DFT results

| crystal | space group | functional | T<sub>c</sub> (μ* = 0.10) [K] | T<sub>c</sub> (μ* = 0.16) [K] |
|---|---|---|---|---|
| ScAlGe | Cmcm | r2SCAN | 0.28 | 0.00 |
| Al1 As1 Hf4 | I422 | PBEsol+SOC | 0.00 | 0.00 |